CaGdPt2 (Fm-3m) was studied in r²SCAN, where its unit-cell volume equals 338.2 Å³ and its number of formula units Z equals 4. AlGa (P-6m2) was studied in PBEsol, where its unit-cell volume equals 33.73 Å³ and its number of atoms in the cell equals 2. Hf2ZrTi3Sn3 (Amm2) was studied in PBEsol, where its unit-cell volume equals 360.7 Å³ and its number of formula units Z equals 2. Cs2PbVCl6 (Fm-3m) was studied in PBE, where its unit-cell volume (40 atoms) equals 1248 Å³. Ta2Pd4Hg3 (C2/m) was studied in PBEsol, where its unit-cell volume equals 301.1 Å³ and its number of atoms in the cell equals 18. Ag (I4/mmm) was studied in EAM (force field), where its unit-cell volume equals 35.16 Å³ and its number of atoms in the cell equals 2. Within PBE, InB2AlN4 (P3m1) is found to have a unit-cell volume of 151.0 Å³ and a number of atoms in the cell of 16. Within optB88-vdW, HgCd7S6Te2 (P3m1) is found to have a unit-cell volume of 456.2 Å³ and a number of atoms in the cell of 16. Within SevenNet-0 (machine-learned potential), Ba2SrCaP2O (Immm) is found to have a unit-cell volume of 382.6 Å³ and a number of formula units Z of 2. CuAsS (Imm2) was studied in r²SCAN, where its unit-cell volume equals 231.2 Å³ and its number of atoms in the cell equals 12. Within r²SCAN, In4Al3As4Sb3 (R3m) is found to have a unit-cell volume (hexagonal axes) of 1211 Å³ and a number of formula units Z of 3. Within r²SCAN, Li2Ca4PNSe2 (I4/mmm) is found to have a unit-cell volume of 436.2 Å³ and a number of formula units Z of 2. C17H14N2O4 (P-1) was studied in r2SCAN+rVV10, where its unit-cell volume equals 663.8 Å³, its number of atoms in the cell equals 74 and its volume per atom equals 8.970 Å³. YGa2N3 (P-3m1) was studied in PBE, where its unit-cell volume equals 68.52 Å³ and its number of formula units Z equals 1. NaLi2AgI4 (Aem2) was studied in HSE06, where its unit-cell volume (Z = 4) equals 1164 Å³. Within r2SCAN+rVV10, SnSiS4 (C2/m) is found to have a unit-cell volume (24 atoms) of 541.2 Å³. Within SG4, ScIn2AlO6 (C2/m) is found to have a unit-cell volume (20 atoms) of 220.2 Å³. Within PBEsol, LiLuS2 (I41/amd) is found to have a unit-cell volume of 300.3 Å³ and a number of formula units Z of 4. Within PBEsol, RuCoNiSi6 (Imm2) is found to have a unit-cell volume of 240.6 Å³, a number of formula units Z of 2 and a volume per atom of 13.37 Å³. RbAuH3 (I4/mmm) was studied in r²SCAN, where its unit-cell volume (Z = 4) equals 324.2 Å³. Within r2SCAN+rVV10, W3Al2 (P4/mbm) is found to have a unit-cell volume (Z = 2) of 150.2 Å³ and a volume per atom of 15.02 Å³. KPbMoF6 (P-31c) was studied in r2SCAN+U, where its unit-cell volume (Z = 2) equals 325.6 Å³. Within r2SCAN+rVV10, KRhAsF (P4/mmm) is found to have a unit-cell volume of 83.00 Å³ and a number of formula units Z of 1. CsTaSiS5 (P-1) was studied in HSEsol, where its unit-cell volume equals 415.5 Å³ and its number of atoms in the cell equals 16.